Computed values

Formula  Space group  Functional  Result
Al12 La1 Pd6  R3̄m, rhombohedral  DFT-r2SCAN  states at the Fermi level per eV per atom of its element (La 5d) 0.71; states at the Fermi level per eV per atom of its element (La 4f) 0.23; states at the Fermi level per eV per atom of its element (Pd 4d) 0.14; states at the Fermi level per eV per atom of its element (Al 3p) 0.25
Cu1 Mg1 P4 Si2  I4̄, tetragonal  DFT-r2SCAN  states at the Fermi level per eV per atom of its element (Cu 3d) 0.80; states at the Fermi level per eV per atom of its element (Si 3p) 0.091; states at the Fermi level per eV per atom of its element (P 3p) 0.84
Co1 Pt2 Rh1  P4mm, tetragonal  DFT-r2SCAN  states at the Fermi level per eV per atom of its element (Co 3d) 0.90; states at the Fermi level per eV per atom of its element (Rh 4d) 0.93; states at the Fermi level per eV per atom of its element (Pt 5d) 0.62
Cl8 Li3 Mn2  C2/m, monoclinic  r²SCAN+U  states at the Fermi level per eV per atom of its element (Mn 3d) 0.92; states at the Fermi level per eV per atom of its element (Cl 3p) 0.44
Ca1 Si3 Zn4  P4/mmm, tetragonal  DFT-r2SCAN  states at the Fermi level per eV per atom of its element (Ca 3d) 0.12; states at the Fermi level per eV per atom of its element (Zn 3d) 0.009; states at the Fermi level per eV per atom of its element (Si 3p) 0.21
Ag1 Co6 La12  Im3̄, cubic  DFT-r2SCAN  states at the Fermi level per eV per atom of its element (La 5d) 0.80; states at the Fermi level per eV per atom of its element (La 4f) 0.081; states at the Fermi level per eV per atom of its element (Co 3d) 0.63; states at the Fermi level per eV per atom of its element (Ag 4d) 0.028
Cu14 Mn1 Pd1  Amm2, orthorhombic  DFT-r2SCAN  states at the Fermi level per eV per atom of its element (Mn 3d) 0.27; states at the Fermi level per eV per atom of its element (Pd 4d) 0.15; states at the Fermi level per eV per atom of its element (Cu 3d) 0.089
Ni3Si  P63/mmc  DFT-r2SCAN  states at the Fermi level per eV per atom of its element (Ni 3d) 0.52; states at the Fermi level per eV per atom of its element (Si 3p) 0.21
As4 Ga3 Zn1  I4̄2m, tetragonal  DFT-r2SCAN  states at the Fermi level per eV per atom of its element (Zn 3d) 0.038; states at the Fermi level per eV per atom of its element (Ga 4s) 0.006; states at the Fermi level per eV per atom of its element (Ga 4p) 0.090; states at the Fermi level per eV per atom of its element (As 4s) 0.007; states at the Fermi level per eV per atom of its element (As 4p) 0.48
Y6Ag2In  Immm  DFT-r2SCAN  states at the Fermi level per eV per atom of its element (Y 4d) 1.03; states at the Fermi level per eV per atom of its element (Ag 4d) 0.083; states at the Fermi level per eV per atom of its element (In 5s) 0.019; states at the Fermi level per eV per atom of its element (In 5p) 0.45
Pd5 Sb1 Se2  I4/mmm, tetragonal  r²SCAN+rVV10  states at the Fermi level per eV per atom of its element (Pd 4d) 0.44; states at the Fermi level per eV per atom of its element (Sb 5s) 0.049; states at the Fermi level per eV per atom of its element (Sb 5p) 0.46; states at the Fermi level per eV per atom of its element (Se 4p) 0.71
Cu5 Ir1  C2/m, monoclinic  DFT-r2SCAN  states at the Fermi level per eV per atom of its element (Ir 5d) 1.42; states at the Fermi level per eV per atom of its element (Cu 3d) 0.16
C1 Co2 Ge1 La2 Sn1  Cm, monoclinic  DFT-r2SCAN  states at the Fermi level per eV per atom of its element (Ge 4p) 0.32; states at the Fermi level per eV per atom of its element (C 2p) 0.20
Fe1 Ge1 Ni1 Ru1  F4̄3m, cubic  DFT-r2SCAN  states at the Fermi level per eV per atom of its element (Fe 3d) 1.31; states at the Fermi level per eV per atom of its element (Ni 3d) 1.58; states at the Fermi level per eV per atom of its element (Ru 4d) 1.23; states at the Fermi level per eV per atom of its element (Ge 4s) 0.032; states at the Fermi level per eV per atom of its element (Ge 4p) 0.36
Ag1 Ba1 Pd1 Sb2  I4̄m2, tetragonal  r²SCAN+rVV10  states at the Fermi level per eV per atom of its element (Ba 5d) 0.22; states at the Fermi level per eV per atom of its element (Pd 4d) 0.26; states at the Fermi level per eV per atom of its element (Ag 4d) 0.058; states at the Fermi level per eV per atom of its element (Sb 5s) 0.023; states at the Fermi level per eV per atom of its element (Sb 5p) 0.35
Cu4SnS4  Pnma  DFT-r2SCAN  states at the Fermi level per eV per atom of its element (Cu 3d) 0.006; states at the Fermi level per eV per atom of its element (Sn 5s) 0.00; states at the Fermi level per eV per atom of its element (Sn 5p) 0.00; states at the Fermi level per eV per atom of its element (S 3p) 0.007
Ge1 Ir1 Mg1  P6̄2m, hexagonal  DFT-r2SCAN  states at the Fermi level per eV per atom of its element (Ir 5d) 0.33; states at the Fermi level per eV per atom of its element (Ge 4s) 0.025; states at the Fermi level per eV per atom of its element (Ge 4p) 0.34
Am1 Co1 Cs1 Se3  Cmcm, orthorhombic  r²SCAN+rVV10  states at the Fermi level per eV per atom of its element (Co 3d) 0.57; states at the Fermi level per eV per atom of its element (Am 6d) 0.12; states at the Fermi level per eV per atom of its element (Am 5f) 1.32; states at the Fermi level per eV per atom of its element (Se 4p) 0.14
YPtCuGe2  I-4m2  DFT-r2SCAN  states at the Fermi level per eV per atom of its element (Y 4d) 0.50; states at the Fermi level per eV per atom of its element (Pt 5d) 0.26; states at the Fermi level per eV per atom of its element (Cu 3d) 0.13; states at the Fermi level per eV per atom of its element (Ge 4s) 0.040; states at the Fermi level per eV per atom of its element (Ge 4p) 0.26
Co1 Ni5 Zn6  Cmmm, orthorhombic  DFT-r2SCAN  states at the Fermi level per eV per atom of its element (Co 3d) 0.54; states at the Fermi level per eV per atom of its element (Ni 3d) 0.33; states at the Fermi level per eV per atom of its element (Zn 3d) 0.011
As3 C1 Zr5  P6₃/mcm, hexagonal  DFT-r2SCAN  states at the Fermi level per eV per atom of its element (Zr 4d) 0.80; states at the Fermi level per eV per atom of its element (C 2p) 0.18; states at the Fermi level per eV per atom of its element (As 4s) 0.023; states at the Fermi level per eV per atom of its element (As 4p) 0.13
As1 Pt3 Y1  I4mm, tetragonal  DFT-r2SCAN  states at the Fermi level per eV per atom of its element (Y 4d) 0.32; states at the Fermi level per eV per atom of its element (Pt 5d) 0.32; states at the Fermi level per eV per atom of its element (As 4s) 0.032; states at the Fermi level per eV per atom of its element (As 4p) 0.36
Ca1 Ni2 P2 Sr1  P3̄m1, trigonal  DFT-r2SCAN  states at the Fermi level per eV per atom of its element (Sr 4d) 0.25; states at the Fermi level per eV per atom of its element (Ca 3d) 0.23; states at the Fermi level per eV per atom of its element (Ni 3d) 1.07; states at the Fermi level per eV per atom of its element (P 3p) 0.56
Al3 Au4 Ga1 Sr2  P4̄m2, tetragonal  DFT-r2SCAN  states at the Fermi level per eV per atom of its element (Sr 4d) 0.57; states at the Fermi level per eV per atom of its element (Au 5d) 0.095; states at the Fermi level per eV per atom of its element (Ga 4s) 0.036; states at the Fermi level per eV per atom of its element (Ga 4p) 0.53; states at the Fermi level per eV per atom of its element (Al 3p) 0.56
Cs2AgHg2Br8  C2/m  r²SCAN+rVV10  states at the Fermi level per eV per atom of its element (Ag 4d) 0.56; states at the Fermi level per eV per atom of its element (Hg 5d) 0.001; states at the Fermi level per eV per atom of its element (Br 4p) 0.20
As2 Pt1 Ti2  P6₃/mmc, hexagonal  DFT-r2SCAN  states at the Fermi level per eV per atom of its element (Ti 3d) 0.70; states at the Fermi level per eV per atom of its element (Pt 5d) 0.093; states at the Fermi level per eV per atom of its element (As 4s) 0.014; states at the Fermi level per eV per atom of its element (As 4p) 0.038
Al2 Cu1 Zr5  Pbam, orthorhombic  DFT-r2SCAN  states at the Fermi level per eV per atom of its element (Zr 4d) 1.07; states at the Fermi level per eV per atom of its element (Cu 3d) 0.13; states at the Fermi level per eV per atom of its element (Al 3p) 0.44
CaMgAg4  C2/m  DFT-r2SCAN  states at the Fermi level per eV per atom of its element (Ca 3d) 0.51; states at the Fermi level per eV per atom of its element (Ag 4d) 0.027
RuSi  Immm  DFT-r2SCAN  states at the Fermi level per eV per atom of its element (Ru 4d) 0.65; states at the Fermi level per eV per atom of its element (Si 3p) 0.075
Ni3 V2  Cmcm, orthorhombic  DFT-r2SCAN  states at the Fermi level per eV per atom of its element (V 3d) 0.78; states at the Fermi level per eV per atom of its element (Ni 3d) 0.51
iron monoantimonide (FeSb)  Pmma, orthorhombic  r²SCAN+rVV10  states at the Fermi level per eV per atom of its element (Fe 3d) 0.46; states at the Fermi level per eV per atom of its element (Sb 5s) 0.035; states at the Fermi level per eV per atom of its element (Sb 5p) 0.38
Cu2 Mg1 Zn3  P6₃/mmc, hexagonal  DFT-r2SCAN  states at the Fermi level per eV per atom of its element (Cu 3d) 0.054; states at the Fermi level per eV per atom of its element (Zn 3d) 0.006